| crystal | space group | method | remark | energy relative to wurtzite [meV atom⁻¹] |
|---|---|---|---|---|
| cadmium monosulfide | P6_3/mmc | LDA | doubtful: it includes the strain energy of another functional's geometry | 121.3 |
| rock-salt zinc monoxide | - | revTPSS | - | 33.91 |